Within Boltzmann equation in the hybrid HSE06, CrGeO3 (P-31m) (temperature: 300) is found to have a HSE06-BTE average phonon linewidth normalized by frequency at 300 K of 0.47 % and a relative weight of the Wigner coherence term in κ_lat at 300 K (BTE with the HSE06 hybrid functional) of 0.43 %.